Computed values

formula; symmetry; method; remark; result
Zr3NbAg2; P4/mmm; MACE-MPA-0 (machine-learned potential); -; "unit-cell volume (Z = 1) 124.7 Å³; volume per atom 20.79 Å³"
Ag3O; P-31m; GGA-PBEsol; -; unit-cell volume (Z = 2) 118.2 Å³
Cs2Mn3GeF12; No. 166; PBE+U; -; unit-cell volume (hexagonal axes, 54 atoms) 963.9 Å³
intermetallic ZrIr2Pt; No. 123; DFT-LDA; -; unit-cell volume (Z = 1) 60.44 Å³
strontium yttrium aluminum oxide (Sr6Y2Al4O15); No. 5; r2SCANh; -; "unit-cell volume 771.1 Å³; number of formula units Z 2"
Au3Mg; Pm-3m; GGA-PBEsol; -; unit-cell volume (Z = 1) 67.64 Å³
tantalum niobium carbide (TaNb3C4); No. 65; GGA-PBEsol; -; "unit-cell volume 176.0 Å³; number of formula units Z 2"
barium vanadium oxide (BaVO2); No. 166; HSE; not the ground state; unit-cell volume (hexagonal axes, Z = 3) 171.7 Å³
rock-salt LaSb; -; optB86b-vdW; -; "unit-cell volume 274.3 Å³; number of atoms in the cell 8; volume per atom 34.29 Å³"
CuSbSe2; P3m1; PET-OMat-S (machine-learned potential); -; "unit-cell volume 106.4 Å³; number of atoms in the cell 4; volume per atom 26.60 Å³"
scandium titanium nitride (ScTiN); No. 74; r²SCAN; -; "unit-cell volume 171.2 Å³; number of formula units Z 4"
Sc6S2Se2Te5; C2/m; r2SCAN+D3(BJ); -; "unit-cell volume 814.2 Å³; number of formula units Z 2"
potassium thallium copper chloride (K2TlCuCl5); No. 123; r2SCAN+rVV10; -; "unit-cell volume 237.8 Å³; number of formula units Z 1"
sulvanite Cu3NbS4; P-43m; TPSS; -; unit-cell volume (8 atoms) 169.2 Å³
BaCuZnIn; R3m; SevenNet-0 (machine-learned potential); -; "unit-cell volume (hexagonal axes, Z = 3) 318.6 Å³; volume per atom 26.55 Å³"
Sn3Se3S; No. 11; r2SCAN+rVV10; -; "unit-cell volume 366.1 Å³; number of atoms in the cell 14"
SrCaGe4O10; No. 1; r²SCAN; -; unit-cell volume (16 atoms) 188.0 Å³
intermetallic CaMgAu2Zn2; No. 164; r²SCAN; -; "unit-cell volume 117.1 Å³; number of formula units Z 1"
calcium manganese sulfide (CaMn2S3); No. 164; GGA-PBEsol; -; unit-cell volume (6 atoms) 109.0 Å³
manganese cobalt boride (Mn2CoB2); No. 65; r2SCAN+rVV10; -; "unit-cell volume 91.10 Å³; number of atoms in the cell 10; volume per atom 9.110 Å³"
CaMgAgAuCd; No. 20; r²SCAN; -; "unit-cell volume 455.7 Å³; number of atoms in the cell 20; volume per atom 22.79 Å³"
Cs2Hg2I5Br; No. 1; r²SCAN; -; "unit-cell volume 480.4 Å³; number of formula units Z 1; volume per atom 48.04 Å³"
intermetallic Mg3Ti2Ru; No. 123; DFT-LDA; -; "unit-cell volume 106.0 Å³; number of atoms in the cell 6"
gallium aluminum arsenide (GaAl2As3); No. 156; DFT-LDA; -; "unit-cell volume 134.2 Å³; number of atoms in the cell 6; volume per atom 22.36 Å³"
cesium copper hydride (CsCu2H3); No. 63; r²SCAN; -; "unit-cell volume 415.7 Å³; number of formula units Z 4"
intermetallic CoPt3Ni3; No. 160; EAM (force field); -; "unit-cell volume (hexagonal axes) 265.5 Å³; number of formula units Z 3"
Li2ZrMoO6; R3; MACE-MPA-0 (machine-learned potential); -; "unit-cell volume (hexagonal axes) 337.8 Å³; number of atoms in the cell 30"
cesium rubidium palladium carbide (CsRbPdC2); No. 156; r²SCAN; -; unit-cell volume (5 atoms) 140.3 Å³
Sn3Si; P3m1; r²SCAN; -; "unit-cell volume 124.8 Å³; number of atoms in the cell 4; volume per atom 31.20 Å³"
intermetallic MoPdNi4; No. 216; HSE; -; "unit-cell volume (24 atoms) 281.2 Å³; volume per atom 11.72 Å³"
KNO; No. 15; r²SCAN; -; unit-cell volume (Z = 8) 378.7 Å³
copper phosphide (Cu3P); No. 221; r²SCAN; -; "unit-cell volume (4 atoms) 81.79 Å³; volume per atom 20.45 Å³"